{"formula": "LaZnAs2", "sg": "P4/nmm", "xc": "DFT (r2SCAN)", "energy above hull [meV/atom]": 134, "cohesive energy [eV/atom]": 3.70, "states at Fermi level [per eV per atom]": 0.30, "unenhanced Sommerfeld coefficient [mJ/(mol K²)]": 2.84, "density [g/cm³]": 6.60}